ScMn3P3 (space group #11) | r2SCAN+rVV10 | mass density 4.93 g/cm³ | ΔE vs. competing phases 51 meV/atom | E_coh 4.46 eV atom⁻¹ | density of states at the Fermi level 0.41 per eV per atom